| crystal | space group | functional | Cu-site m_spin magnitude (incl. SOC, excl. 4f moments) [Bohr magnetons] |
|---|---|---|---|
| Tb2Cu(SO4)2(TeO3)2 | P-1 | DFT-r2SCAN | 0.68 |